{"compound": "Cs3SbO4", "space_group": "No. 62", "method": "r2SCAN+rVV10", "cesium 5p occupation number per atom": 5.9, "occupied Cs 5p band center relative to the valence band maximum [eV]": -6.65, "antimony 5s occupation number per atom": 0.7, "occupied Sb 5s band center relative to the valence band maximum [eV]": -6.04, "antimony 5p occupation number per atom": 1.2, "occupied Sb 5p band center relative to the valence band maximum [eV]": -2.62}